Computed values

orthorhombic Ge1 Mn1 Pt1 (space group Pnma)
functional: r2SCAN
cell volume: 194.2 Å³
number of formula units Z: 4

trigonal Ge5 Si1 (space group P-3m1)
functional: SCAN
unit-cell volume (12 atoms): 267.1 Å³

Sc2H3P3O9 (space group P63/m)
functional: r²SCAN+D3(BJ)-ATM
unit-cell volume (Z = 2): 451.5 Å³

CaLa2Cu2O6 (space group I4/mmm)
functional: SevenNet-0 (machine-learned potential)
conventional cell volume: 287.5 Å³
number of formula units Z: 2

trigonal ordered In0.5Ga0.5N (space group P3m1)
functional: GFN1-xTB (tight binding)
volume of the conventional unit cell (4 atoms): 59.93 Å³

BaGa2MoS6 (space group P-1)
functional: r2SCAN
conventional cell volume: 993.2 Å³
number of atoms in the cell: 40

orthorhombic Ca1 Cu2 Mg5 (space group Immm)
functional: LDA
unit cell volume (16 atoms): 324.0 Å³

tetragonal Ta2 Tl1 (space group I4/mmm)
functional: HSE06
volume of the conventional unit cell: 116.7 Å³
number of atoms in the cell: 6

Cd3ZnTe4 (space group Pmm2)
functional: HSE06
cell volume V: 269.2 Å³
number of formula units Z: 1

monoclinic Ba1 Fe1 Li1 Se3 (space group C2/m)
functional: r²SCAN+rVV10
unit-cell volume (24 atoms): 602.6 Å³

BaAlO(BO3) (space group C2/c)
functional: r2SCAN
unit cell volume (56 atoms): 850.6 Å³

cubic Ag1 Mg1 Pd1 Zr1 (space group F-43m)
functional: vdW-DF-cx
volume of the conventional unit cell (Z = 4): 286.7 Å³

gamma-MoC (space group P-6m2)
functional: MS2
conventional cell volume (2 atoms): 20.49 Å³
volume per atom: 10.25 Å³

cubic Co1 Ge1 Mg1 Ru1 (space group F-43m)
functional: r2SCAN
volume of the unit cell: 209.8 Å³
number of formula units Z: 4
volume per atom: 13.11 Å³

rhombohedral Ca1 Pb3 Te4 (space group R-3m)
functional: r2SCAN
unit cell volume (hexagonal axes, 24 atoms): 826.8 Å³

D024 TiNi3
functional: PBE
conventional cell volume: 188.2 Å³
number of atoms in the cell: 16

hexagonal Ta1 Te4 W1 (space group P-6m2)
functional: rev-vdW-DF2
volume of the conventional unit cell (6 atoms): 157.1 Å³

cubic C1 Mg2 Sc6 (space group Fm-3m)
functional: PET-OMAD-S (machine-learned potential)
cell volume V (36 atoms): 764.1 Å³

orthorhombic La1 Te3 (space group Cmcm)
functional: PBE+D3(BJ)
cell volume (Z = 4): 498.9 Å³

monoclinic Co8 K14 O23 (space group C2/m)
functional: r²SCAN+U
cell volume V: 1552 Å³
number of atoms in the cell: 90
volume per atom: 17.25 Å³

cubic Ga1 N3 Zr4 (space group Pm-3m)
functional: HSE06
cell volume (Z = 1): 111.6 Å³

tetragonal Pt5 Rh1 (space group P4/mmm)
functional: MACE-MPA-0 (machine-learned potential)
unit cell volume: 92.67 Å³
number of formula units Z: 1

cubic K1 O3 Sb1 (space group I2_13)
functional: r2SCAN
unit cell volume: 604.8 Å³
number of atoms in the cell: 40

rhombohedral K1 La1 Se2 (space group R-3m)
functional: r2SCAN
unit cell volume (hexagonal axes): 389.3 Å³
number of atoms in the cell: 12
volume per atom: 32.44 Å³